r2SCAN+U run on trigonal CsBaCrF₆ (P3m1) (remark: the magnetic order is undecided) finished: magnetic moment = 3.00 μB/formula unit
GGA-PBE run on tetragonal KPd₂Si₂ (I4/mmm) finished: total magnetic moment = 0.00 μB/formula unit
r2SCAN+D4 run on cubic germanium(II) telluride (P2₁3) finished: magnetic moment = 0.00 μB/formula unit
r2SCAN meta-GGA run on ZnMo2Re2S8 (Imm2) finished: magnetic moment per formula unit = 0.00 μB
LDA (VWN) run on Fe4SeTe3 (P4mm) (remark: another spin order may be lower) finished: magnetic moment = 7.49 μB per formula unit
r2SCAN+rVV10 run on CaPoI (P4/nmm) finished: net magnetic moment = 0.00 μB per formula unit
GGA-PBE run on tetragonal argentic oxide finished: magnetic moment = 0.00 μB per formula unit
revPBE run on orthorhombic Mn₂Fe₅Co (Amm2) (remark: another spin order may be lower) finished: total spin moment per formula unit = 15.43 μB